DFT results

r2SCAN predicts that ScZrN2 (P4/mmm) has an average volume per atom of 12 A^3/atom.

r²SCAN+U predicts that Tl3Cu2NiF9 (P-3m1) has an average volume per atom of 14 A^3/atom.

r2SCAN gives Sc3NiIn (P63/mmc) an average volume per atom of 21 A^3/atom.

PBEsol predicts that Co6Cu3AlIn2 (C2/m) has an average volume per atom of 12 A^3/atom.